At the hybrid DFT (HSE06) level, substitutional Ca on the Zr site adjacent to substitutional La on the Zr site in monoclinic zirconia (remark: the host may rearrange around Ca_Zr–La_Zr(0); the host may rearrange around Ca_Zr(0)) shows a binding energy of the complex (isolated defects minus complex) for Ca_Zr^0 + La_Zr^0 -> (Ca_Zr–La_Zr)^0 of 0.75 eV.
According to hybrid DFT (HSE06), substitutional Ti on the Si site adjacent to a Si vacancy in 4H-silicon carbide (remark: Ti_Si–v_Si(0) can rearrange into a lower defect; Ti_Si–v_Si can rearrange into a lower defect; v_Si can rearrange into a lower defect) has a binding energy of the complex (isolated defects minus complex) for Ti_Si^0 + V_Si^0 -> (Ti_Si–V_Si)^0 of -0.04 eV.
According to hybrid DFT (HSE06), Ga on In's site next to a vacancy of O in bixbyite In2O3 (Ia-3) has a binding energy of the complex (isolated defects minus complex) for Fermi level at the host's own trapped hole's level of 0.37 eV, a binding energy of the complex (isolated defects minus complex) for E_F at midgap of 0.50 eV, a binding energy of the complex (isolated defects minus complex) for E_F at the CBM of 0.41 eV and a binding energy of the complex (isolated defects minus complex) for neutral defects of 0.41 eV.
At the DFT (r2SCAN) level, a Ca vacancy adjacent to a F self-interstitial in α-calcium fluoride (remark: v_Ca–F_i(-3) may not be converged) shows a binding energy of the complex (isolated defects minus complex) for V_Ca^2- + F_i^- -> (V_Ca–F_i)^3- of -0.79 eV.